Simulation summary

LaBiOS2 in P4/nmm, #129 by vdW-DF3-opt2 → cell volume per atom 22.7 Å^3/atom
calcium metavanadate (CaV2O6) in C2/m, #12 by HSE06 → cell volume per atom 15.1 Å^3/atom